DFT results

| Crystal | Symmetry | Functional | Result |
|---|---|---|---|
| PbK₂RbCl₅ | Immm | r2SCAN+rVV10 shifted to the HSE06 gap | RI (long-wavelength limit) 1.70; ion-clamped dielectric constant 2.89; RI at 589 nm 1.75; double refraction at long wavelengths 0.073; Δn(589 nm) 0.099; V-number 21 |
| CuYBaTe₂S | Cmcm | r2SCAN+rVV10 shifted to the HSE06 gap | RI (long-wavelength limit) 2.74; ion-clamped dielectric constant 7.50; RI at 589 nm 3.08; double refraction at long wavelengths 0.052; Δn(589 nm) 0.190; threshold energy for direct absorption of 1 per micrometer 1.88 eV |
| AlGaInSb₃ | Imm2 | r2SCAN+rVV10 shifted to the HSE06 gap | RI (long-wavelength limit) 3.50; ion-clamped dielectric constant 12.3; RI at 589 nm 4.43; double refraction at long wavelengths 0.007; Δn(589 nm) 0.460; threshold energy for direct absorption of 1 per micrometer 1.07 eV |
| IrCoSr₃O₆ | C2/c | r2SCAN+U shifted to the HSE06 gap | RI (long-wavelength limit) 2.17; ion-clamped dielectric constant 4.70; RI at 589 nm 1.92; double refraction at long wavelengths 0.201; Δn(589 nm) 0.507; threshold energy for direct absorption of 1 per micrometer 1.83 eV |
| CaCuF4 | Pnc2 | r2SCAN shifted to the HSE06 gap | RI (long-wavelength limit) 1.50; ion-clamped dielectric constant 2.25; RI at 589 nm 1.51; double refraction at long wavelengths 0.021; Δn(589 nm) 0.020; V-number 52 |
| NpTl₂Br₂Cl₄ | C2/m | r2SCAN+rVV10 shifted to the HSE06 gap | RI (long-wavelength limit) 1.94; ion-clamped dielectric constant 3.78; RI at 589 nm 1.99; double refraction at long wavelengths 0.020; Δn(589 nm) 0.022; V-number 27 |
| W₄Nb₃La₇O₃₀ | P1̄ | r2SCAN shifted to the HSE06 gap | RI (long-wavelength limit) 2.17; ion-clamped dielectric constant 4.70; RI at 589 nm 2.22; double refraction at long wavelengths 0.136; Δn(589 nm) 0.149; V-number 30 |
| Sm2HfS5 | Pnma | r2SCAN shifted to the HSE06 gap | RI (long-wavelength limit) 2.77; ion-clamped dielectric constant 7.68; RI at 589 nm 3.00; double refraction at long wavelengths 0.063; Δn(589 nm) 0.091; threshold energy for direct absorption of 1 per micrometer 2.47 eV |